Computed values

LDA predicts that nickel sulphide (space group R-3m, no. 166) has a D(E) averaged from about 0.2 eV below to about 0.2 eV above EF of 0.652 states/eV per atom and an average vF of 4.451 10⁵ m/s. r2SCAN predicts that Na5PaS5 (space group C2/m, no. 12) (T/K = 600) has a cubic anharmonic force as a percentage of the harmonic force at classical thermal displacements of 30, a 4ph percentage of the scattering rate of heat-carrying modes of 18 and a wave-like tunneling share of κL in percent of 19.